Calculated properties

[r²SCAN] tetragonal Mg₂AgGa₅ (space group No. 139): cell volume (16 atoms) = 294.9 Å³, volume per atom = 18.43 Å³
[GGA-PBEsol] trigonal Ge₃Si₃C₂ (space group No. 156): cell volume = 121.3 Å³, number of atoms in the cell = 8, volume per atom = 15.16 Å³
[r2SCAN+D4] Cu2SiS3 (space group Imm2): cell volume (12 atoms) = 206.5 Å³, volume per atom = 17.21 Å³
[SevenNet-0 (machine-learned potential)] orthorhombic Pb₂ScTaO₆ (space group No. 38): cell volume (20 atoms) = 284.9 Å³
[r²SCAN] orthorhombic NiPt₆Al₂ (space group No. 69): cell volume (Z = 4) = 513.0 Å³
[r²SCAN] orthorhombic La₆OsGa₂ (space group No. 71): cell volume (36 atoms) = 1095 Å³
[r²SCAN] SrAl3Si (space group I4mm): cell volume (Z = 2) = 212.1 Å³
[SOGGA11] monoclinic ScRhPt₂ (space group No. 12): cell volume (8 atoms) = 124.8 Å³, volume per atom = 15.60 Å³
[r²SCAN] rhombohedral Li₂Ag₃ (space group No. 166): cell volume (hexagonal axes) = 246.0 Å³, number of atoms in the cell = 15, volume per atom = 16.40 Å³
[rev-vdW-DF2] orthorhombic RhAuCuZn (space group No. 47): cell volume = 56.60 Å³, number of atoms in the cell = 4
[r²SCAN] LaLuV2O8 (space group I-4m2): cell volume = 334.9 Å³, number of atoms in the cell = 24
[rev-vdW-DF2] orthorhombic ZrWO₅ (space group No. 26): cell volume = 230.9 Å³, number of atoms in the cell = 14, volume per atom = 16.49 Å³
[r²SCAN] tetragonal Ag₂MgSnTe₄ (space group No. 82): cell volume = 537.8 Å³, number of formula units Z = 2, volume per atom = 33.61 Å³
[AM05] rock-salt TiC (space group Fm-3m): cell volume = 79.07 Å³, number of atoms in the cell = 8
[HSE] orthorhombic WS₂O (space group No. 67) (remark: doubtful: it relaxed to a cell whose proportions differ from the given one's by over 8%): cell volume = 421.8 Å³, number of formula units Z = 4
[PBE+D3(BJ)] In8Te3Se3S2 (space group P3m1): cell volume = 492.5 Å³, number of atoms in the cell = 16